Computed values

TlBaLaSc2Se2S4 [P-1] was studied in Boltzmann equation in the hybrid HSE06, where its relative coherence contribution to the lattice thermal conductivity at 300 K (HSE06) equals 33 %, its κ_L,max/κ_L,min at 300 K (HSE06, BTE) equals 1.74, its HSE06-BTE phonon thermal conductivity at 300 K, minimised over all directions equals 0.61 W m⁻¹ K⁻¹, its mode-averaged phonon linewidth normalized by frequency at 300 K with the HSE06 hybrid functional equals 4.3 % and its HSE06-BTE ⟨κ_l⟩ at 300 K equals 0.79 W m⁻¹ K⁻¹.